Calculated properties

TlRbCs2Cl4 (P2/m) | r²SCAN+rVV10 | Tl 6p electron count per atom (filled states) 0.7 | Cl 3p electron count per atom (filled states) 5.7 | occupied Cl 3p band center relative to the valence band maximum -1.25 eV
CaRbCsCl4 (I4mm), (001) in-plane biaxial strain of +2.4%, no out-of-plane cell relaxation | PET-OMat-S (machine-learned potential) | strain-induced change in total energy 5.171 meV atom⁻¹ | avg. in-plane stress (+ = tension) 0.903 GPa
UBiTe (P4/nmm) | r²SCAN+rVV10 | unscreened intraband plasma energy 3.95 eV | minimum unscreened plasma energy over polarizations 0.65 eV | ħω of the lowest plasmon 15.47 eV | absorptance averaged over the solar spectrum in the opaque limit 50 % | visible light transmittance of a 10 nm film 47 % | width of the photon-energy range with hyperbolic dispersion 0.72 eV
La4BCl4 (C2/m) | r²SCAN+rVV10 | mean interband ε″ (800–2500 nm) 14
Zn4AuCu15 (P4/mmm) | r²SCAN | average Bader volume per Cu atom 11.9 Å3 | average Bader volume per Au atom 17.9 Å3 | average Bader volume per Zn atom 11.7 Å3
MnH2Se2O8 (P2_1/c) | r²SCAN+U | mean Bader charge on manganese atoms 1.66 e | mean Bader charge on hydrogen atoms 0.66 e | mean Bader charge on selenium atoms 2.99 e | mean Bader charge on oxygen atoms -1.12 e
C4H6Ag2Mo4N6O13 (P-1) | r²SCAN+rVV10 | B/G ratio 2.43 | speed of longitudinal sound waves 3.87 km s⁻¹ | transverse sound velocity 1.99 km s⁻¹ | average speed of sound 2.23 km s⁻¹ | T_D 296 K | amorphous limit of the lattice thermal conductivity 0.86 W/(m K)
BiSbTe2Cl2 (Pm) | HSE06+D3 | lowest zone-center optical phonon frequency (negative if imaginary) 47.29 cm⁻¹